Calculated properties

According to LDA, Cl1 Nb1 P1 in R3m has a cell volume (hexagonal axes, Z = 3) of 179.3 Å³.
According to LDA, TiNi6In intermetallic in P4/mmm has a unit-cell volume (Z = 1) of 91.97 Å³.
According to PBEsol, antifluorite magnesium silicide has a unit-cell volume of 253.0 Å³ and a number of atoms in the cell of 12.
At the PBE level, Fe2PtNi9 intermetallic in P4/mmm shows a unit cell volume (Z = 1) of 137.8 Å³.